Calculated properties

| Crystal | Symmetry | System | Theory | Remark | Result |
|---|---|---|---|---|---|
| Mg2Y2Pt3 | R-3m | - | GGA-PBEsol | - | density of states within about 0.2 eV of the Fermi level 0.482 states/eV per atom |
| CoPt2O6 | P-31m | - | r2SCAN+U | - | bulk modulus 162 GPa |
| monoclinic Mo4Nd2TlLiO16 | C2/c | - | r²SCAN | - | electrons per atom (filled shells, Mo 4d) 3.4; band centre from the valence band top (filled shells, Mo 4d) -4.46 eV; electrons per atom (filled shells, O 2p) 4.8; band centre from the valence band top (filled shells, O 2p) -2.75 eV |
| cubic In6PtGe2O9 | Fm-3m | - | r²SCAN | - | highest phonon frequency 784 cm-1; mean phonon frequency 299 cm-1; Debye temperature of the mean phonon frequency 574 K; widest phonon gap 211 cm-1; zero point energy 55.7 meV/atom; isochoric specific heat at 298 K 0.313 J/(g K) |
| hexagonal tantalum niobium vanadium nitride (Ta2NbVN4) | P-6m2 | (11-20) surface plane, film thickness 4.3 Å | PBEsol+DMFT | - | calculated band gap 0.0 eV |
| orthorhombic intermetallic RhNiCu2 | Pmm2 | - | r²SCAN | - | density of states within about 0.2 eV of the Fermi level 0.799 states/eV per atom; mean Fermi velocity 3.182 10⁵ m/s; spin polarisation near the Fermi level -47.67 %; largest spin moment on one atom 0.739 μB; Drude plasma energy (mean over directions) 5.409 eV; resistivity times mean free path, ρλ (mean over directions) 8.998 10⁻¹⁶ Ω m² |
| monoclinic Al2Ag2TeS3 | C2 | sulfur-on-aluminum antisite | r2SCAN with HSE06 band edges | - | emission width at 300 K (electron capture at charge 0) 0.36 eV |
| trigonal Sc2Zn4AgNaO8 | P-3m1 | - | r²SCAN | - | magnetic moment 0.0 μB/atom |
| orthorhombic plutonium selenide (Pu2Se3) | Pnma | - | r2SCAN+rVV10 | - | net spin moment (with spin-orbit coupling) 9.70 μB per formula unit |
| Sr4Al3Sn | Pmm2 | - | r²SCAN | - | mean Bader charge (Sr) 1.31 e; mean Bader charge (Al) -1.07 e; mean Bader charge (Sn) -2.03 e |
| orthorhombic lanthanum rhodium germanide (LaRhGe2) | Immm | - | r²SCAN | - | interband ε2 (3 eV) 14; interband ε2 (5 eV) 12 |
| trigonal intermetallic CaMg2Bi2 | P-3m1 | magnesium-on-calcium antisite, at the allowed chemical potentials that minimize its formation energy | r2SCAN+rVV10 with HSE06 band edges | - | formation energy with Fermi level in mid gap 0.10 eV |
| rhombohedral Tl2CsSbCl6 | R3 | - | r2SCAN+rVV10 | - | electron mass (in the ab plane) 2.0 m_e; electron mass (along c) 1.4 m_e |
| rhombohedral lithium vanadium telluride (Li2VTe2) | R-3m | - | HSE06+D3 | - | volume 21 Å³/atom |
| monoclinic niobium telluride (Nb2Te) | P2_1/m | - | r2SCAN+D4 | - | calculated band gap 0.0 eV |
| tetragonal copper magnesium tin sulfide (Cu2MgSnS4) | I-42m | samarium atom occupying a copper lattice site, at the allowed chemical potentials that minimize its formation energy | r2SCAN with HSE06 band edges | further charges may be stable | formation energy with Fermi level in mid gap 2.48 eV |
| orthorhombic intermetallic Mn2Zn | Cmcm | - | r²SCAN | - | magnetic moment 0.0 μB/atom |
| triclinic Sn3Zn4GeN8 | P1 | - | HSE12s | - | volume 13 Å³/atom |
| monoclinic intermetallic Ti4NbZn | C2/m | - | r²SCAN | metallic, and in good metals electrons carry most of the heat | bulk over shear modulus 2.46; longitudinal sound speed 5.65 km/s; transverse sound speed 2.90 km/s; mean sound speed 3.25 km/s; Debye temperature 379 K; minimum lattice thermal conductivity 0.98 W/(m K) |
| hexagonal intermetallic GdPd2Al3 | P6/mmm | - | r²SCAN | - | largest spin moment within a sphere 7.11 μB |
| Sm3SbO7 | Cmcm | - | r²SCAN | - | elastic constant (C44) 105 GPa; elastic constant (C55) 89.3 GPa; elastic constant (C66) 83.4 GPa |
| rhombohedral lead cadmium sulfide (Pb4CdS5) | R-3m | - | GGA-PBEsol | - | lowest optical phonon at the zone centre (negative if imaginary) 35.09 cm⁻¹ |
| orthorhombic cobalt germanide (Co7Ge) | Pmm2 | - | phonons alone in PBEsol, with the spins held in order, at 300 K | - | phonon-limited mean free path of electrons at 300 K 16.1 nm; phonon-limited resistivity at 300 K 12.19 μΩ cm |
| RbNaMg2As2 | P4mm | - | r2SCAN+rVV10 | - | electron effective mass 0.18 m_e |